First-principles data

Crystal	measured	Functional	Remark	Valence offset (film less substrate) [eV]	Conduction offset (film less substrate) [eV]
P-43m Cu3NbSe4(110) on P63/mmc WSe2(0001)	-	r2SCAN+rVV10 with HSE06 band edges	-	0.35	1.08
F-43m ErAuSn(110) on I-42d CuGaSe2(110)	-	r2SCAN+rVV10 with HSE06 band edges	4f levels left out	0.993	-0.344
hexagonal SrAgP(10-10)/cubic GaAs(111)A heterostructure, lattice match 3	-	r2SCAN+rVV10 with HSE06 band edges	-	0.776	0.413
orthorhombic BaB2Se6(001)/cubic InSb(110) heterostructure	-	r2SCAN+rVV10 with HSE06 band edges	-	-0.99	1.51
cubic SrTiO3(100)/cubic SnF3(100) heterostructure	-	r2SCAN+rVV10 with HSE06 band edges	-	0.337	-0.298
cubic SrTe(100)/kesterite-type Cu2ZnSnS4(100) heterostructure	-	r2SCAN+rVV10 with HSE06 band edges	-	-0.427	0.442
orthorhombic AlGaN2(010) [wurtzite (10-10)]/ε-ZnO2H2(001) heterostructure	-	r2SCAN+rVV10 with HSE06 band edges	-	0.47	-0.06
P63/mmc WS2(0001) on P42/mnm SnO2(100), fit 2	-	r2SCAN+rVV10 with HSE06 band edges	-	3.09	1.74
trigonal HfS2(0001)/hexagonal GdInO3(11-20) heterostructure	-	r2SCAN+rVV10 with HSE06 band edges	4f levels left out	-0.36	-2.05
trigonal MgCl2(0001)/monoclinic Te2O5(001) heterostructure	-	r2SCAN+rVV10 with HSE06 band edges	-	-0.735	2.93
orthorhombic perovskite YScO3(001)/tetragonal InGaP2(100) [zincblende (110)] heterostructure	-	r2SCAN+rVV10 with HSE06 band edges	-	-2.24	2.28
C2/c Nb2O5(001) on P63/mmc MoTe2(0001)	-	r2SCAN+rVV10 with HSE06 band edges	-	-3.68	-0.78
F-43m NbRuSb(110) on Fm-3m SrS(100), fit 2	-	r2SCAN+rVV10 with HSE06 band edges	-	2.08	-0.341
tetragonal CuBSe2(101)/orthorhombic PdS2(001) heterostructure	-	r2SCAN+rVV10 with HSE06 band edges	-	0.205	1.64
cubic KNiF3(110)/cubic SrTiO3(110) heterostructure, lattice match 2	-	r2SCAN+rVV10 with HSE06 band edges	-	-1.54	1.37
cubic ZnS(110)/rhombohedral B6As(10-11) heterostructure	-	r2SCAN+rVV10 with HSE06 band edges	-	-0.686	-0.673
tetragonal CdSiAs2(101)/tetragonal InGaAs2(100) [zincblende (110)] heterostructure	-	r2SCAN+rVV10 with HSE06 band edges	-	0.000204	0.895
Fm-3m HgF2(110) on Fd-3m Ge(110), fit 2	-	r2SCAN+rVV10 with HSE06 band edges	-	-2.71	-0.900
P-4m2 AlInP2(112) [zincblende (110)] on I-42d ZnSiAs2(110), fit 3	-	HSE06	not checked against measurements	-0.46	0.03
P42/mnm MnF2(101) on I41/amd LuPO4(110)	-	r2SCAN+rVV10 with HSE06 band edges	-	0.98	-2.49
I-42d ZnSnAs2(110) on I-42d ZnSnP2(110)	-	r2SCAN+rVV10	not checked against measurements	0.36	-0.65
R-3 CaSnO3(0001) on Fm-3m CaS(100)	-	r2SCAN+rVV10 with HSE06 band edges	-	-2.02	-0.615
Pnma Sb2S3(101) on Cc Cu2GeS3(010)	-	r2SCAN+rVV10 with HSE06 band edges	-	-1.02	-0.461
orthorhombic CsCuO(110)/monoclinic ZrS3(001) heterostructure	-	r2SCAN+rVV10 with HSE06 band edges	-	1.37	1.59
P21/c Ca3WO6(10-1) on Fd-3m MgAl2O4(110)	-	r2SCAN+rVV10 with HSE06 band edges	-	-0.16	-2.81
SiO2(101) [P4_12_12]/rhombohedral Ga2O3(0001) heterostructure	the interface of Ga2O3 with SiO2 (amorphous): valence band offset 1 eV (Ga2O3's edge is the higher, film, PECVD SiO2); the interface of SiO2 with Ga2O3: conduction band offset 2.9 eV (SiO2's edge is the higher, single crystal, SiO2 by ALD, XPS Kraut method)	r2SCAN+rVV10 with HSE06 band edges	-	0.35	3.27
α-CaF2(111)/trigonal La2O3(0001) heterostructure	-	r2SCAN+rVV10 with HSE06 band edges	-	-2.53	1.69
Fm-3m ThO2(110) on I4/mmm Ba2ZnN2(001), fit 3	-	r2SCAN+rVV10 with HSE06 band edges	-	-2.58	2.26
6H SiC(0001)B/antifluorite Be2C(111) heterostructure	-	r2SCAN+rVV10 with HSE06 band edges	-	-2.45	-1.45
trigonal SrGeTeO6(11-22)/trigonal Ge2Sb2Te5(0001) heterostructure	-	r2SCAN+rVV10 with HSE06 band edges	-	-3.28	1.63
cubic TiPtSn(110)/cubic Cu3VS4(110) heterostructure	-	r2SCAN+rVV10 with HSE06 band edges	-	0.724	-0.0719
tetragonal Cu2HgGeS4(001)/cubic AlAs(100) heterostructure	-	r2SCAN+rVV10 with HSE06 band edges	-	-0.84	-1.74